Q: What does r2SCAN give for Li2BeSiO4 (C2221)?
A: The vibrational frequency with the highest IR intensity is 908 cm^-1, the integrated intensity of the strongest infrared absorption band is 619 km/mol, the total intensity of the IR-active modes is 5362 km/mol and the maximum polar LO phonon wavenumber is 1079 cm^-1.

Q: What does r2SCAN+rVV10 and r2SCAN give for CsTmSiS4 (P2_12_12_1)?
A: The vibrational frequency with the highest IR intensity is 552 cm^-1, the integrated intensity of the strongest infrared absorption band is 409 km/mol, the total intensity of the IR-active modes is 2140 km/mol and the maximum polar LO phonon wavenumber is 589 cm^-1.

Task: estimate the r2SCAN result for lithium gallium selenide (LiGaSe2) (Pna2_1).
Answer: vibrational frequency with the highest IR intensity 236 cm^-1, integrated intensity of the strongest infrared absorption band 135 km/mol, total intensity of the IR-active modes 1009 km/mol and maximum polar LO phonon wavenumber 368 cm^-1

Q: What does r2SCAN give for monoclinic cesium lithium sulfate?
A: The vibrational frequency with the highest IR intensity is 1117 cm^-1, the integrated intensity of the strongest infrared absorption band is 780 km/mol, the total intensity of the IR-active modes is 3442 km/mol and the maximum polar LO phonon wavenumber is 1216 cm^-1.

Task: estimate the r2SCAN result for calcium niobium oxynitride (CaNbO2N) (Pmc2_1).
Answer: vibrational frequency with the highest IR intensity 735 cm^-1, integrated intensity of the strongest infrared absorption band 1579 km/mol, total intensity of the IR-active modes 9982 km/mol and maximum polar LO phonon wavenumber 984 cm^-1

Task: estimate the r2SCAN result for CaZn2F6 (C2/m).
Answer: vibrational frequency with the highest IR intensity 338 cm^-1, integrated intensity of the strongest infrared absorption band 414 km/mol, total intensity of the IR-active modes 2111 km/mol and maximum polar LO phonon wavenumber 523 cm^-1

Q: What does r2SCAN+rVV10 and r2SCAN give for Zn(NO3)2·2H2O (P21/c)?
A: The vibrational frequency with the highest IR intensity is 3506 cm^-1, the integrated intensity of the strongest infrared absorption band is 2031 km/mol, the total intensity of the IR-active modes is 9755 km/mol and the maximum polar LO phonon wavenumber is 3639 cm^-1.

Task: estimate the r2SCAN result for Sc3IrO6 (R-3).
Answer: vibrational frequency with the highest IR intensity 443 cm^-1, integrated intensity of the strongest infrared absorption band 1808 km/mol, total intensity of the IR-active modes 9089 km/mol and maximum polar LO phonon wavenumber 698 cm^-1

Task: estimate the r2SCAN+U and HSE06 result for VP2O7 (Fdd2).
Answer: vibrational frequency with the highest IR intensity 1265 cm^-1, integrated intensity of the strongest infrared absorption band 1415 km/mol, total intensity of the IR-active modes 8521 km/mol and maximum polar LO phonon wavenumber 1368 cm^-1

Task: estimate the r2SCAN result for Ag5BiF8 (I-4).
Answer: vibrational frequency with the highest IR intensity 175 cm^-1, integrated intensity of the strongest infrared absorption band 1212 km/mol, total intensity of the IR-active modes 3624 km/mol and maximum polar LO phonon wavenumber 342 cm^-1

Task: estimate the r2SCAN and PBEsol+U result for BaFeAsF (P4/nmm).
Answer: vibrational frequency with the highest IR intensity 276 cm^-1, integrated intensity of the strongest infrared absorption band 313 km/mol and total intensity of the IR-active modes 876 km/mol

Task: estimate the r2SCAN result for Cu3NbTe2S2 (Cmm2).
Answer: vibrational frequency with the highest IR intensity 418 cm^-1, integrated intensity of the strongest infrared absorption band 180 km/mol, total intensity of the IR-active modes 374 km/mol and maximum polar LO phonon wavenumber 426 cm^-1

Q: What does r2SCAN give for inverse spinel magnesium orthotitanate (Imma)?
A: The vibrational frequency with the highest IR intensity is 387 cm^-1, the integrated intensity of the strongest infrared absorption band is 1500 km/mol, the total intensity of the IR-active modes is 6760 km/mol and the maximum polar LO phonon wavenumber is 802 cm^-1.

Task: estimate the r2SCAN+U and HSE06 result for BaMnAlF7 (C2/c).
Answer: vibrational frequency with the highest IR intensity 581 cm^-1, integrated intensity of the strongest infrared absorption band 397 km/mol, total intensity of the IR-active modes 2785 km/mol and maximum polar LO phonon wavenumber 691 cm^-1

Q: What does r2SCAN and PBEsol+U give for AuGaCr4S8 (F-43m)?
A: The vibrational frequency with the highest IR intensity is 348 cm^-1, the integrated intensity of the strongest infrared absorption band is 2211 km/mol, the total intensity of the IR-active modes is 3559 km/mol and the maximum polar LO phonon wavenumber is 382 cm^-1.

Q: What does r2SCAN+rVV10 and HSE06 give for CuN4H12I4 (C2/m)?
A: The vibrational frequency with the highest IR intensity is 3359 cm^-1, the integrated intensity of the strongest infrared absorption band is 1893 km/mol, the total intensity of the IR-active modes is 8846 km/mol and the maximum polar LO phonon wavenumber is 3483 cm^-1.

Q: What does r2SCAN+rVV10 and r2SCAN give for vacancy-ordered double perovskite rubidium hexachloropalladate?
A: The vibrational frequency with the highest IR intensity is 341 cm^-1, the integrated intensity of the strongest infrared absorption band is 365 km/mol, the total intensity of the IR-active modes is 530 km/mol and the maximum polar LO phonon wavenumber is 352 cm^-1.

Task: estimate the r2SCAN+rVV10 and r2SCAN result for BaAgAuGeS4 (C2).
Answer: vibrational frequency with the highest IR intensity 364 cm^-1, integrated intensity of the strongest infrared absorption band 299 km/mol, total intensity of the IR-active modes 1823 km/mol and maximum polar LO phonon wavenumber 414 cm^-1

Task: estimate the r2SCAN result for Ga5As2PS3 (Pmm2).
Answer: vibrational frequency with the highest IR intensity 268 cm^-1, integrated intensity of the strongest infrared absorption band 616 km/mol, total intensity of the IR-active modes 3356 km/mol and maximum polar LO phonon wavenumber 435 cm^-1

Q: What does r2SCAN give for Ba3P6O6N8 (P-3)?
A: The vibrational frequency with the highest IR intensity is 842 cm^-1, the integrated intensity of the strongest infrared absorption band is 6361 km/mol, the total intensity of the IR-active modes is 24437 km/mol and the maximum polar LO phonon wavenumber is 1262 cm^-1.

Task: estimate the r2SCAN result for LiF (Fm-3m).
Answer: vibrational frequency with the highest IR intensity 319 cm^-1, integrated intensity of the strongest infrared absorption band 626 km/mol, total intensity of the IR-active modes 626 km/mol and maximum polar LO phonon wavenumber 659 cm^-1
When it is measured, the zone-centre LO phonon is 659 cm⁻¹ (NaCl type).

Task: estimate the r2SCAN+rVV10 and r2SCAN result for Bi3InSn2Se8 (C2/m).
Answer: vibrational frequency with the highest IR intensity 83 cm^-1, integrated intensity of the strongest infrared absorption band 2009 km/mol, total intensity of the IR-active modes 6851 km/mol and maximum polar LO phonon wavenumber 198 cm^-1

Task: estimate the r2SCAN result for Mg2Sn3O8 (P6_3mc).
Answer: vibrational frequency with the highest IR intensity 446 cm^-1, integrated intensity of the strongest infrared absorption band 2864 km/mol, total intensity of the IR-active modes 7897 km/mol and maximum polar LO phonon wavenumber 683 cm^-1

Q: What does r2SCAN+rVV10 and r2SCAN give for Ca2Sb2S5 (P2_1/c)?
A: The vibrational frequency with the highest IR intensity is 240 cm^-1, the integrated intensity of the strongest infrared absorption band is 702 km/mol, the total intensity of the IR-active modes is 4236 km/mol and the maximum polar LO phonon wavenumber is 355 cm^-1.